r2SCAN+rVV10 predicts that PtSO4 [Cc] has a Pt 5d orbital occupancy per atom of 8.4, a DOS-weighted average of E − E_VBM over occupied Pt 5d states of -1.25 eV, a S 3p orbital occupancy per atom of 1.2, a DOS-weighted average of E − E_VBM over occupied S 3p states of -8.13 eV, an O 2p orbital occupancy per atom of 4.8 and a DOS-weighted average of E − E_VBM over occupied O 2p states of -5.05 eV.
r2SCAN+rVV10 predicts that In3YBr6 [No. 14] has an Y 4d orbital occupancy per atom of 1.7, an In 5s orbital occupancy per atom of 1.9, a DOS-weighted average of E − E_VBM over occupied In 5s states of -2.23 eV, an In 5p orbital occupancy per atom of 0.8, a Br 4p orbital occupancy per atom of 5.4 and a DOS-weighted average of E − E_VBM over occupied Br 4p states of -2.37 eV.
DFT-r2SCAN predicts that NiCu2O2 [No. 15] has a Cu 3d orbital occupancy per atom of 9.6, a DOS-weighted average of E − E_VBM over occupied Cu 3d states of -2.20 eV, a Ni 3d orbital occupancy per atom of 8.3, a DOS-weighted average of E − E_VBM over occupied Ni 3d states of -2.72 eV, an O 2p orbital occupancy per atom of 5.2 and a DOS-weighted average of E − E_VBM over occupied O 2p states of -5.33 eV.
DFT-r2SCAN gives MnSrS2 [No. 63] a Mn 3d orbital occupancy per atom of 5.4, a DOS-weighted average of E − E_VBM over occupied Mn 3d states of -2.17 eV, a S 3p orbital occupancy per atom of 5.3 and a DOS-weighted average of E − E_VBM over occupied S 3p states of -2.37 eV.